## RuO2(110)–1L-BiOI interface
r2SCAN+rVV10 with HSE06 band edges results
remark: this method failed a lab check: a barrier's change between two contacts, against spectra
p-type Schottky barrier: 1.77 eV

## C12H5CrF10O2P (P-1)
r2SCAN+rVV10 results
E above hull: 534 meV/atom
E_coh per atom: 4.92 eV/atom
D_calc: 2.19 g/cc

## Ta3P (P42/n)
DFT (r2SCAN) results
interband ε2 at 0.5 eV: 85
interband ε2 at 0.75 eV: 59
interband ε2 at 1 eV: 45
interband ε2 at 1.25 eV: 35
interband ε2 at 1.5 eV: 30
interband ε2 at 2 eV: 25

## La3AuGeSe7 (P63), evaluated at temperature T = 300 K
r2SCAN+rVV10 results
3rd-order/2nd-order force ratio in percent for thermal displacements with classical statistics: 19
4ph percentage of the scattering rate of heat-carrying modes: 5
percentage of κ_lat carried by phonon coherences: 11

## Co2ZnGe (P4/mmm), (110) surface, 6.0 Å film
optB86b-vdW results
electron work function: 4.91 eV

## Rb2CrF5 (Pnma)
r2SCAN+U results
K0: 39 GPa

## Na2Mg3H8 (C2/m)
r2SCAN shifted to the HSE06 gap results
threshold energy for direct absorption of 1 per micrometer: 5.16 eV
calculated onset energy in excess of the band gap Eg: 0.36 eV
threshold energy for direct absorption of 10 per micrometer: 5.62 eV
linear absorption coefficient (direct transitions, 589 nm): 0.00 per μm
ideal solar cell efficiency for a 0.5 μm thick absorber with direct absorption only: 0.0 %

## Cr2FeIr (Immm)
DFT (r2SCAN) results
plasma frequency: 3.87 eV
root mean square (RMS) electron velocity on the Fermi surface: 3.13 ×10⁵ m/s
interconnect figure of merit ρλ: 11.7 ×10⁻¹⁶ Ω m²
smallest intraband plasma frequency: 2.61 eV
ωp,max: 4.78 eV
product of bulk resistivity and mean free path (ρ0λ) along the optimal axis: 7.43 ×10⁻¹⁶ Ω m²